Simulation summary

1. MgO(100) (Fm3̄m) on a C(100) (Fd3̄m) substrate, fit 3: r²SCAN+rVV10 work of separation W_sep 1.23 J/m^2, minimum distance across the interface d_min 1.46 Å
2. AlF₃(101̄4) (R3̄c) on a CdF₂(110) (Fm3̄m) substrate: r²SCAN+rVV10 work of separation W_sep 1.25 J/m^2, minimum distance across the interface d_min 1.79 Å, interfacial dipole 3.77 eV
3. Fm-3m TiN(100) on P-31m BaSb2O6(11-20): r²SCAN+rVV10 (remark: this method failed a lab check: work of separation) work of separation W_sep 2.30 J/m^2
4. Pm-3m HoTl(110) on Fd-3m Gd2Ti2O7(110): r²SCAN+rVV10 (remark: this method failed a lab check: work of separation) work of separation W_sep 1.60 J/m^2
5. TaO₂(100) (P4₂/mnm) on a ZrS₂(0001) (P3̄m1) substrate: r²SCAN+rVV10 (remark: this method failed a lab check: work of separation) work of separation W_sep 0.24 J/m^2
6. PrMg(100) (Pm3̄m) on a Cu₃PSe₄(010) (Pmn2₁) substrate: r²SCAN+rVV10 (remark: this method failed a lab check: work of separation) work of separation W_sep 3.64 J/m^2
7. HfN(100) (Fm3̄m) on a MgF₂(100) (P4₂/mnm) substrate: r²SCAN+rVV10 (remark: this method failed a lab check: work of separation) work of separation W_sep 0.866 J/m^2
8. Bi₂Ru₂O₇(100) (Fd3̄m) on a SrTe(100) (Fm3̄m) substrate: r²SCAN+rVV10 (remark: this method failed a lab check: work of separation) work of separation W_sep 0.67 J/m^2
9. P63/mmc WS2(0001) on F-43m CdTe(111)B: r²SCAN+rVV10 work of separation W_sep 0.348 J/m^2, minimum distance across the interface d_min 2.96 Å, interfacial dipole -0.367 eV
10. InSe(0001) (R3m) on a SrWO₄(101) (I4₁/a) substrate, fit 2: r²SCAN+rVV10 work of separation W_sep 0.294 J/m^2, minimum distance across the interface d_min 3.08 Å, interfacial dipole 0.264 eV
11. P21/m HfSe3(001) on R-3m Bi2Te2Se(0001): r²SCAN+rVV10 work of separation W_sep 0.293 J/m^2, minimum distance across the interface d_min 3.80 Å, interfacial dipole -0.0706 eV
12. Se(101̄0) (P3₁21) on a WSe₂(0001) (P6₃/mmc) substrate: r²SCAN+rVV10 work of separation W_sep 0.26 J/m^2, minimum distance across the interface d_min 3.34 Å, interfacial dipole 0.00 eV